DFT results

crystal & space group & theory & result \\
\hline
V2Se3 & P-1 & r2SCAN & states at the Fermi level per eV per atom of its element (V 3d) 0.45; states at the Fermi level per eV per atom of its element (Se 4p) 0.10 \\
LiSr$_2$Pd$_4$As$_3$ & P$\bar{4}$m2, No. 115 & r2SCAN & states at the Fermi level per eV per atom of its element (Sr 4d) 0.32; states at the Fermi level per eV per atom of its element (Pd 4d) 0.40; states at the Fermi level per eV per atom of its element (As 4s) 0.037; states at the Fermi level per eV per atom of its element (As 4p) 0.57 \\
MoFe$_3$ & Fm$\bar{3}$m, No. 225 & r2SCAN & states at the Fermi level per eV per atom of its element (Mo 4d) 0.93; states at the Fermi level per eV per atom of its element (Fe 3d) 0.37 \\
SnSbTeSe$_2$ & P2$_1$/m, No. 11 & r²SCAN+rVV10 & states at the Fermi level per eV per atom of its element (Sn 5s) 0.29; states at the Fermi level per eV per atom of its element (Sn 5p) 0.065; states at the Fermi level per eV per atom of its element (Sb 5s) 0.10; states at the Fermi level per eV per atom of its element (Sb 5p) 0.12; states at the Fermi level per eV per atom of its element (Te 5s) 0.012; states at the Fermi level per eV per atom of its element (Te 5p) 0.32 \\
Ta$_3$RuRh$_2$ & P4/mmm, No. 123 & r2SCAN & states at the Fermi level per eV per atom of its element (Ta 5d) 1.04; states at the Fermi level per eV per atom of its element (Ru 4d) 0.84; states at the Fermi level per eV per atom of its element (Rh 4d) 0.46 \\
Y$_2$MgCu$_2$ & P4/mbm, No. 127 & r2SCAN & states at the Fermi level per eV per atom of its element (Y 4d) 1.64; states at the Fermi level per eV per atom of its element (Cu 3d) 0.088 \\
Sc$_2$MgZrN & P4/mmm, No. 123 & r2SCAN & states at the Fermi level per eV per atom of its element (Sc 3d) 0.58; states at the Fermi level per eV per atom of its element (Zr 4d) 0.77; states at the Fermi level per eV per atom of its element (N 2p) 0.036 \\
LaCuGe & I4$_1$md, No. 109 & r2SCAN & states at the Fermi level per eV per atom of its element (La 5d) 1.06; states at the Fermi level per eV per atom of its element (La 4f) 0.089; states at the Fermi level per eV per atom of its element (Cu 3d) 0.13; states at the Fermi level per eV per atom of its element (Ge 4s) 0.008; states at the Fermi level per eV per atom of its element (Ge 4p) 0.41 \\
La$_2$Rh$_4$Ga$_3$Ge & P$\bar{4}$m2, No. 115 & r2SCAN & states at the Fermi level per eV per atom of its element (La 5d) 0.62; states at the Fermi level per eV per atom of its element (La 4f) 0.090; states at the Fermi level per eV per atom of its element (Rh 4d) 0.45; states at the Fermi level per eV per atom of its element (Ga 4s) 0.044; states at the Fermi level per eV per atom of its element (Ga 4p) 0.36; states at the Fermi level per eV per atom of its element (Ge 4s) 0.034 \\
Cu3AsSe2S2 & C2 & r2SCAN & states at the Fermi level per eV per atom of its element (Cu 3d) 0.13; states at the Fermi level per eV per atom of its element (As 4s) 0.069; states at the Fermi level per eV per atom of its element (As 4p) 0.010; states at the Fermi level per eV per atom of its element (Se 4p) 0.17; states at the Fermi level per eV per atom of its element (S 3p) 0.15 \\
La$_2$ScNiRh$_2$Sn$_3$ & Amm2, No. 38 & r2SCAN & states at the Fermi level per eV per atom of its element (Sn 5p) 0.45 \\
L12 Cu3Al & Pm-3m & r2SCAN & states at the Fermi level per eV per atom of its element (Cu 3d) 0.093; states at the Fermi level per eV per atom of its element (Al 3p) 0.49 \\
Ti2CuGa3 & Cm & r2SCAN & states at the Fermi level per eV per atom of its element (Ti 3d) 0.79; states at the Fermi level per eV per atom of its element (Cu 3d) 0.094; states at the Fermi level per eV per atom of its element (Ga 4s) 0.010; states at the Fermi level per eV per atom of its element (Ga 4p) 0.087 \\
Ba$_2$PbPuS$_5$ & Cmc2$_1$, No. 36 & r²SCAN+rVV10 & states at the Fermi level per eV per atom of its element (Ba 5d) 0.015; states at the Fermi level per eV per atom of its element (Pb 6s) 0.078; states at the Fermi level per eV per atom of its element (Pb 6p) 0.022; states at the Fermi level per eV per atom of its element (Pu 6d) 0.015; states at the Fermi level per eV per atom of its element (Pu 5f) 1.14; states at the Fermi level per eV per atom of its element (S 3p) 0.084 \\
Rh$_2$AuSi$_4$ & R$\bar{3}$m, No. 166 & r2SCAN & states at the Fermi level per eV per atom of its element (Rh 4d) 0.29; states at the Fermi level per eV per atom of its element (Au 5d) 0.098; states at the Fermi level per eV per atom of its element (Si 3p) 0.30 \\
Sc$_2$PTe & P6$_3$/mmc, No. 194 & r2SCAN & states at the Fermi level per eV per atom of its element (Sc 3d) 0.88; states at the Fermi level per eV per atom of its element (P 3p) 0.041; states at the Fermi level per eV per atom of its element (Te 5s) 0.003; states at the Fermi level per eV per atom of its element (Te 5p) 0.055 \\